Rh$_4$AgZnGa$_2$ intermetallic (P4/mmm) by r2SCAN -> bare conduction-electron plasma energy E$_p$ 5.69 eV, first (lowest) plasmon energy 18.46 eV, plasmonic quality factor −ε$_1$/ε$_2$ at 633 nm 0.04, solar absorptivity of the opaque material 40 %, daylight transmission at 10 nm thickness 25 %, hyperbolic bandwidth 0.00 eV
Sr2Pt5Si4 (Fmmm) by r2SCAN -> bare conduction-electron plasma energy E$_p$ 3.98 eV, minimum Drude plasma frequency over polarization directions 2.85 eV, first (lowest) plasmon energy 16.75 eV, plasmonic quality factor −ε$_1$/ε$_2$ at 633 nm 0.20, solar absorptivity of the opaque material 45 %, daylight transmission at 10 nm thickness 41 %
Pd$_6$Ag$_5$Bi intermetallic (Cmmm) by r2SCAN -> bare conduction-electron plasma energy E$_p$ 4.69 eV, minimum Drude plasma frequency over polarization directions 4.26 eV, plasmonic quality factor −ε$_1$/ε$_2$ at 633 nm 0.40, solar absorptivity of the opaque material 35 %, daylight transmission at 10 nm thickness 27 %, hyperbolic bandwidth 0.00 eV
La2Rh3PtSi4 (P-4m2) by r2SCAN -> bare conduction-electron plasma energy E$_p$ 3.90 eV, minimum Drude plasma frequency over polarization directions 1.95 eV, first (lowest) plasmon energy 16.10 eV, plasmonic quality factor −ε$_1$/ε$_2$ at 633 nm 0.15, solar absorptivity of the opaque material 43 %, daylight transmission at 10 nm thickness 37 %
ZrWMo intermetallic (Imma) by r2SCAN -> bare conduction-electron plasma energy E$_p$ 4.86 eV, minimum Drude plasma frequency over polarization directions 4.78 eV, first (lowest) plasmon energy 19.96 eV, solar absorptivity of the opaque material 39 %, daylight transmission at 10 nm thickness 11 %, hyperbolic bandwidth 0.00 eV
CaAs (P63/mmc) by r2SCAN+rVV10 -> bare conduction-electron plasma energy E$_p$ 4.94 eV, minimum Drude plasma frequency over polarization directions 1.10 eV, first (lowest) plasmon energy 6.62 eV, onset of interband transitions 2.05 eV, solar absorptivity of the opaque material 57 %
lithium nickel silicide LiNi$_6$Si$_6$ (P6/mmm) by r2SCAN -> bare conduction-electron plasma energy E$_p$ 4.00 eV, minimum Drude plasma frequency over polarization directions 2.51 eV, first (lowest) plasmon energy 19.98 eV, plasmonic quality factor −ε$_1$/ε$_2$ at 633 nm 0.10, solar absorptivity of the opaque material 46 %, daylight transmission at 10 nm thickness 34 %
Sc$_2$RhAg intermetallic (P4/mmm) by r2SCAN -> bare conduction-electron plasma energy E$_p$ 5.50 eV, minimum Drude plasma frequency over polarization directions 5.22 eV, first (lowest) plasmon energy 11.55 eV, plasmonic quality factor −ε$_1$/ε$_2$ at 633 nm 0.39, solar absorptivity of the opaque material 42 %, daylight transmission at 10 nm thickness 50 %
titanium iron boride Ti$_3$FeB$_7$ (Cmcm) by r2SCAN -> bare conduction-electron plasma energy E$_p$ 3.05 eV, minimum Drude plasma frequency over polarization directions 2.54 eV, first (lowest) plasmon energy 23.19 eV, solar absorptivity of the opaque material 45 %, daylight transmission at 10 nm thickness 22 %, hyperbolic bandwidth 0.00 eV
CaPd$_3$Sn intermetallic (Cmcm) by r2SCAN -> bare conduction-electron plasma energy E$_p$ 4.01 eV, minimum Drude plasma frequency over polarization directions 3.36 eV, first (lowest) plasmon energy 10.27 eV, plasmonic quality factor −ε$_1$/ε$_2$ at 633 nm 0.44, solar absorptivity of the opaque material 38 %, daylight transmission at 10 nm thickness 34 %
Zr$_2$Ti$_2$In intermetallic (I4/mmm) by r2SCAN -> bare conduction-electron plasma energy E$_p$ 3.81 eV, minimum Drude plasma frequency over polarization directions 3.30 eV, first (lowest) plasmon energy 15.89 eV, plasmonic quality factor −ε$_1$/ε$_2$ at 633 nm 0.00, solar absorptivity of the opaque material 41 %, daylight transmission at 10 nm thickness 21 %
SrRhZn intermetallic (P4/nmm) by r2SCAN -> bare conduction-electron plasma energy E$_p$ 3.92 eV, minimum Drude plasma frequency over polarization directions 3.10 eV, first (lowest) plasmon energy 10.26 eV, solar absorptivity of the opaque material 49 %, daylight transmission at 10 nm thickness 30 %, hyperbolic bandwidth 0.00 eV
Sc2GeN (R-3m) by r2SCAN -> bare conduction-electron plasma energy E$_p$ 4.17 eV, minimum Drude plasma frequency over polarization directions 2.35 eV, first (lowest) plasmon energy 14.49 eV, plasmonic quality factor −ε$_1$/ε$_2$ at 633 nm 0.13, solar absorptivity of the opaque material 46 %
Y$_2$SbO$_2$ (I4/mmm) by r2SCAN -> bare conduction-electron plasma energy E$_p$ 4.77 eV, minimum Drude plasma frequency over polarization directions 0.31 eV, first (lowest) plasmon energy 2.30 eV, transparency bandwidth above the plasmon resonance 0.62 eV, solar absorptivity of the opaque material 46 %
HfTa$_5$ intermetallic (Cmmm) by r2SCAN -> bare conduction-electron plasma energy E$_p$ 6.37 eV, minimum Drude plasma frequency over polarization directions 5.24 eV, first (lowest) plasmon energy 20.64 eV, plasmonic quality factor −ε$_1$/ε$_2$ at 633 nm 0.96, solar absorptivity of the opaque material 32 %, daylight transmission at 10 nm thickness 47 %
B27 hafnium monoboride by r2SCAN -> bare conduction-electron plasma energy E$_p$ 4.85 eV, minimum Drude plasma frequency over polarization directions 3.87 eV, first (lowest) plasmon energy 20.90 eV, solar absorptivity of the opaque material 51 %, daylight transmission at 10 nm thickness 31 %, hyperbolic bandwidth 0.00 eV